compound, space group, case, functional, remark, result
Al3La3RuSn2, "P-62m, no. 189", 99Ru Mössbauer spectrum, r²SCAN, -, isomeric shift of ruthenium referred to Ru metal -0.23 mm/s; nuclear quadrupole coupling constant of ruthenium -0.27 mm/s; zz component of the Ru electric-field-gradient tensor in its principal axis system -3.46 ×10²¹ V/m²; (Vxx − Vyy)/Vzz at the Ru site 0.00
MgNb on amorphous Al2O3, -, -, r2SCAN with HSE06 band edges, a learned potential made the glass; doubtful, EF − Ev at the interface 5.009 eV
F8Hg2PbSr, "I-4m2, no. 119", -, r²SCAN, -, electron density-of-states effective mass 2.3 m0; effective conduction band density of states (300 K) 8.7e+19 per cm³; energy separation between the two lowest conduction bands 1.66 eV; hole effective mass 3.2 m0; hole DOS mass mdh 5.9 m0; effective density of states in the valence band at 300 K 3.6e+20 per cm³
Cd3O8Sb2(101) slab, "I41/a, no. 88", -, r²SCAN, -, surface ionization potential 6.70 eV
AgGe2S6Y, "C2/c, no. 15", -, r²SCAN, -, mean atoms-in-molecules (AIM) charge on Ag 0.49 e; mean atoms-in-molecules (AIM) charge on Y 2.07 e; mean atoms-in-molecules (AIM) charge on Ge 1.44 e; mean atoms-in-molecules (AIM) charge on S -0.91 e
Hf3Sc, "Pmm2, no. 25", -, r²SCAN, -, D(EF) with spin-orbit interaction 0.66 per eV per atom; SOC-corrected cohesive energy 5.52 eV per atom
F5PtTl2, "Immm, no. 71", -, r²SCAN, -, E_hull 99 meV atom⁻¹; atomisation energy per atom 3.49 eV per atom; ρ_calc 7.86 g/cm^3
Ge4HfMo2Ti3, "Amm2, no. 38", -, PET-OMat-S (machine-learned potential), without LO-TO splitting, highest phonon wavenumber at q = 0 (without LO–TO splitting) 312 cm⁻¹
C4H16In2N2Sb2Se7, "C2/c, no. 15", -, r2SCAN+rVV10, -, "N 2p orbital occupancy per atom 3.1; nitrogen 2p band centre (filled states only, valence band top at zero) -8.29 eV; H 1s orbital occupancy per atom 0.6; hydrogen 1s band centre (filled states only, valence band top at zero) -6.11 eV; In 5s orbital occupancy per atom 1.0; indium 5s band centre (filled states only, valence band top at zero) -5.80 eV"
Cl4CrLi2, "C2/c, no. 15", -, r2SCAN+U, -, VB1–VB2 splitting in the spin channel of the VBM 0.88 eV
indium(III) chloride, "C2/m, no. 12", at 600 K, r2SCAN+rVV10, -, 3rd-order/2nd-order force ratio in percent for thermal displacements with classical statistics 27; percentage contribution of four-phonon processes to the scattering of heat-carrying phonons 22; tunnelling contribution as a percentage of thermal conductivity 17
CSi2Y6, "P21/c, no. 14", -, r²SCAN, -, formation energy per atom -0.59 eV per atom